The (V_Hf + Zr_Hf) complex in ferroelectric orthorhombic HfO2 was studied in HSE06 hybrid DFT (remark: Zr_Hf–v_Hf can rearrange into a lower defect), where its metastable transition level above valence band (-2/-3) equals 2.16 eV and its metastable transition level below conduction band (-2/-3) equals 3.92 eV.
Within HSE06 hybrid DFT, V_Ti in anatase (TiO2) (remark: the host may rearrange around v_Ti(0)) is found to have a metastable transition level above valence band (0/-1) of 2.06 eV and a metastable transition level below conduction band (0/-1) of 1.59 eV.
Within HSE06 hybrid DFT, H_i in monoclinic ZrO2 (space group #14) is found to have a metastable transition level above valence band (+1/0) of 5.01 eV, a metastable transition level below conduction band (+1/0) of 0.20 eV, a metastable transition level above valence band (0/-1) of 2.99 eV and a metastable transition level below conduction band (0/-1) of 2.22 eV.
Within HSE06 hybrid DFT, the (Si_Ga + F_N) complex in α-GaN is found to have a metastable transition level above valence band (+3/+2) of 2.23 eV, a metastable transition level below conduction band (+3/+2) of 0.96 eV, a metastable transition level above valence band (+2/+1) of 1.89 eV and a metastable transition level below conduction band (+2/+1) of 1.31 eV.